Computed values

silica (space group R-3, rhombohedral) | r²SCAN | E_hull: 16 meV atom⁻¹ | cohesive energy: 6.46 eV/atom | calculated density: 1.86 g/cm³; vs experiment: SiO2 (phase not stated): density = 2.65 g/cm³ (crystalline); SiO2 (quartz, P3121): cohesive energy = 434 kcal/mol
Pt2CuGe (space group Cmcm, orthorhombic) | r²SCAN | L* (CIELAB colour): 81 | a* coordinate in CIELAB color space: -1 | yellowness (b*): 6 | colour coordinate C* (CIELAB): 6